Calculated properties

compound  theory  remark  result
R-3m MgB9N(0001) on Fm-3m RbF(100)  r2SCAN+rVV10  -  interfacial work of separation 0.553 J/m²; minimum atom–atom distance between film and substrate 1.92 Å; interface dipole Δ 3.10 eV
In4Sn3O12(001) on top of Sr2NBr(0001)  r2SCAN+rVV10  -  interfacial work of separation 0.71 J/m²; minimum atom–atom distance between film and substrate 2.58 Å; interface dipole Δ -0.04 eV
SiO2(110) [I-42d] on top of CaCl2(010)  r2SCAN+rVV10  -  interfacial work of separation 0.53 J/m²; minimum atom–atom distance between film and substrate 2.05 Å; interface dipole Δ -0.15 eV
Sn(101) on top of YRh2(110)  r2SCAN+rVV10  -  interfacial work of separation 3.13 J/m²; minimum atom–atom distance between film and substrate 2.62 Å; contact potential -0.0531 eV
Pnnm CuSe2(010) on R3m RbIO3(11-20)  r2SCAN+rVV10  this method failed a lab check: work of separation  interfacial work of separation 0.315 J/m²
Bi2Se3(0001) on top of Bi2Te2Se(0001)  r2SCAN+rVV10  -  interfacial work of separation 0.308 J/m²; minimum atom–atom distance between film and substrate 3.72 Å
Li-terminated LiAlO2(101)/Al(001) interface  r2SCAN+rVV10  this method failed a lab check: a work of adhesion's change between two substrates  interfacial work of separation 0.78 J/m²; work of adhesion W_ad (at most 2γ_metal) 0.78 J/m²; equilibrium contact angle 110 deg
P6/mmm BaAg5(0001) on Fm-3m Ir(111)  r2SCAN+rVV10  -  interfacial work of separation 2.81 J/m²; minimum atom–atom distance between film and substrate 2.64 Å; contact potential -3.39 eV
Pm-3m BaMoO3(111) on P63/mmc MoTe2(0001)  r2SCAN+rVV10  this method failed a lab check: work of separation  interfacial work of separation 1.60 J/m²
Cmcm BaPdS2(110) on P63/mmc GaS(0001)  r2SCAN+rVV10  -  interfacial work of separation 0.30 J/m²; minimum atom–atom distance between film and substrate 3.50 Å; interface dipole Δ -0.83 eV
bilayer Ta3SiTe6  r2SCAN+rVV10  this method failed a lab check: work of separation  work of adhesion 0.365 J/m²
Mg(0001) on top of Ta4AlC3(0001)  r2SCAN+rVV10  -  interfacial work of separation 3.23 J/m²; minimum atom–atom distance between film and substrate 3.04 Å; contact potential -1.06 eV
CaWO4(001)/Ni(001) interface  r2SCAN+rVV10  this method failed a lab check: a work of adhesion's change between two substrates  interfacial work of separation 1.21 J/m²; work of adhesion W_ad (at most 2γ_metal) 1.21 J/m²; equilibrium contact angle 126 deg
hexagonal La(0001) on top of Ta2Se3(10-1)  r2SCAN+rVV10  -  interfacial work of separation 1.85 J/m²; minimum atom–atom distance between film and substrate 2.89 Å; contact potential -1.21 eV
MoSi2(001) on top of AlSb(110)  r2SCAN+rVV10  this method failed a lab check: work of separation  interfacial work of separation 1.37 J/m²
Pt(111) on top of ZrSi2(021)  r2SCAN+rVV10  -  interfacial work of separation 4.53 J/m²; minimum atom–atom distance between film and substrate 2.24 Å; contact potential 0.953 eV
F-43m AlP(110) on R-3m Sr3V2O8(01-12)  r2SCAN+rVV10  -  interfacial work of separation 1.57 J/m²; minimum atom–atom distance between film and substrate 1.84 Å; interface dipole Δ 2.39 eV
P63mc ZnO(10-10) on P2/c InTaO4(010)  r2SCAN+rVV10  -  interfacial work of separation 1.87 J/m²; minimum atom–atom distance between film and substrate 1.98 Å; interface dipole Δ 0.321 eV
Al(110) on top of Li3PO4(100)  r2SCAN+rVV10  this method failed a lab check: work of separation  interfacial work of separation 0.470 J/m²
InN(11-20) on top of AlGaAs2(100) [zincblende (110)]  r2SCAN+rVV10  -  interfacial work of separation 1.57 J/m²; minimum atom–atom distance between film and substrate 1.85 Å; interface dipole Δ -0.657 eV
RuAl(110) on top of HfB2(10-11), fit 2  r2SCAN+rVV10  -  interfacial work of separation 4.28 J/m²; minimum atom–atom distance between film and substrate 2.12 Å; contact potential 0.495 eV
Sn-terminated Ti2SnC(0001)/Nb(110) interface  r2SCAN+rVV10  -  interfacial work of separation 3.65 J/m²; work of adhesion W_ad (at most 2γ_metal) 3.65 J/m²; equilibrium contact angle 62 deg; interfacial distance 2.38 Å
CdTe(110) on top of ZnWO4(111)  r2SCAN+rVV10  -  interfacial work of separation 0.375 J/m²; minimum atom–atom distance between film and substrate 2.38 Å; interface dipole Δ -0.691 eV
I4/m Ta4N5(001) on Fm-3m TaN(100)  r2SCAN+rVV10  -  interfacial work of separation 3.65 J/m²; minimum atom–atom distance between film and substrate 2.12 Å; contact potential -0.309 eV